Computed values

[DFT-HSE06] Cd4OSe3 (Pmn21): volume of the unit cell (16 atoms) = 404.2 Å³
[Stillinger-Weber (force field)] Cd4Hg2SSe5 (P3m1): unit cell volume (12 atoms) = 327.7 Å³
[SevenNet-0 (machine-learned potential)] Na3AgCl3Br (Pm-3m): unit-cell volume = 188.7 Å³, number of atoms in the cell = 8
[r2SCAN+rVV10] zinc-blende InBi: conventional cell volume (Z = 4) = 302.7 Å³
[WC] cubic Rb2SiF6: unit-cell volume (Z = 4) = 556.6 Å³
[DFT-r2SCAN] VTaNbIr (F-43m): unit cell volume = 248.9 Å³, number of formula units Z = 4
[DFT-r2SCAN] Ni3RhCu (P21/m): cell volume V = 114.9 Å³, number of formula units Z = 2, volume per atom = 11.49 Å³
[PBE+D3(BJ)] W3MoSSe7 (P3m1): volume of the conventional unit cell = 233.7 Å³, number of formula units Z = 1
[DFT-PBEsol] Ba3TaTi2O9 (P-3m1): unit-cell volume (15 atoms) = 193.3 Å³
[DFT-HSE06] FrRbK2Cl4 (P2/m): conventional cell volume = 293.2 Å³, number of formula units Z = 1
[DFT-r2SCAN] KInSe2 (I-42d): unit cell volume = 524.0 Å³, number of formula units Z = 4
[DFT-HSE06] Mn2FeSn (F-43m): volume of the unit cell = 272.9 Å³, number of atoms in the cell = 16
[r2SCAN+U+rVV10] NH4VO(PO4)·H2O (P21): unit cell volume = 270.3 Å³, number of formula units Z = 2
[MACE-MPA-0 (machine-learned potential)] Ti2Ni2GeSi (Pmn21): conventional cell volume = 164.4 Å³, number of atoms in the cell = 12
[r2SCAN+D3(BJ)] Cd4SbAs3Br4 (Cm) (remark: doubtful: it relaxed to a cell whose proportions differ from the given one's by over 8%): unit cell volume = 726.7 Å³, number of atoms in the cell = 24
[Stillinger-Weber (force field)] Cd4S3Te (Cm): cell volume = 430.9 Å³, number of formula units Z = 2, volume per atom = 26.93 Å³
[DFT-PBEsol] Sr2Pt4AgP3 (P-4m2): cell volume (10 atoms) = 183.1 Å³
[r2SCAN+rVV10] CsPaOS2 (P21/m): volume of the unit cell (10 atoms) = 294.5 Å³
[DFT-r2SCAN] Mg4SnB2 (C2/m): unit cell volume = 721.6 Å³, number of formula units Z = 6, volume per atom = 17.18 Å³
[r2SCAN+rVV10] PdNbS2 (Pmna): unit-cell volume = 303.2 Å³, number of atoms in the cell = 16, volume per atom = 18.95 Å³
[DFT-PBEsol] CaLa2TiO6 (P21/c): volume of the unit cell (20 atoms) = 266.9 Å³
[DFT-HSE06] MgBeSi2As2P2 (C2): cell volume = 316.4 Å³, number of atoms in the cell = 16
[DFT-PBE] Zr5Be (R32): unit cell volume (hexagonal axes) = 380.4 Å³, number of formula units Z = 3, volume per atom = 21.13 Å³
[bond-order (force field)] zinc-blende CdSe (F-43m): unit cell volume = 220.8 Å³, number of atoms in the cell = 8